Calculated properties

| Crystal | Symmetry | Method | Result |
|---|---|---|---|
| Ta6W3Ru | P21/m | r²SCAN | ΔEf -0.18 eV atom⁻¹ |
| CoZrF6 | R-3m | HSE | high-frequency dielectric constant 2.06; optical refractive index 1.44; n_max − n_min 0.004; sub-gap reflectivity R 0.032; clamped-ion polarisability 8.24 Å³ per formula unit |
| Ni2FeGe | Fm-3m | r²SCAN | mean atomic volume 11.6 Å³ per atom |
| MnFe2Pd | I-4m2 | r²SCAN | net spin moment 2.45 μB/atom |